## In2ZrF6 (P42/m)
DFT (PBE) results
total magnetic moment: 0.00 μB/formula unit

## LiMoO2 (Fd-3m)
r²SCAN+U results
total magnetic moment: 0.00 μB/formula unit

## NbRuSn (F-43m)
DFT (r2SCAN) results
total magnetic moment: 0.00 μB/formula unit

## NbV7O8 (C2/m)
r²SCAN+U results
total magnetic moment: 0.00 μB/formula unit

## Pd6CuTe (C2/m)
DFT (r2SCAN) results
total magnetic moment: 0.00 μB/formula unit

## Y3Au4In5 (P-43m)
DFT (r2SCAN) results
total magnetic moment: 0.00 μB/formula unit

## NaSc2Mg2B6 (P-6m2)
DFT (r2SCAN) results
total magnetic moment: 0.00 μB/formula unit

## Cu2AlTe2I (I-4m2)
DFT (r2SCAN) results
total magnetic moment: 0.00 μB/formula unit

## Ca3Sn4Se7 (R3)
r²SCAN+rVV10 results
total magnetic moment: 0.00 μB/formula unit

## GdCoC2 (Cc)
DFT (r2SCAN) results
remark: another spin order may be lower
total magnetic moment: 7.02 μB/formula unit

## Ca4Ir6O19 (I23)
DFT (r2SCAN) results
total magnetic moment: 0.00 μB/formula unit

## Na2UZr2S6 (C2/m)
DFT (r2SCAN) results
total magnetic moment: 3.51 μB/formula unit

## GdSeO3Cl (Pnma)
DFT (r2SCAN) results
remark: other calculations of this phase find no net moment
total magnetic moment: 7.00 μB/formula unit

## La3HfSb2As3 (P63/mcm)
DFT (r2SCAN) results
total magnetic moment: 0.00 μB/formula unit

## RuNbO4 (Cmmm)
AM05 results
total magnetic moment: 0.87 μB/formula unit

## O1-NiO2
r²SCAN+U+rVV10 results
total magnetic moment: 0.00 μB/formula unit